Calculated properties

compound, symmetry, theory, result
orthorhombic In2AsPS6, Pmmm, optPBE-vdW, cell volume V 524.5 Å³; number of formula units Z 2
Li2TiS3, C2/m, r²SCAN+rVV10, cell volume V (24 atoms) 388.3 Å³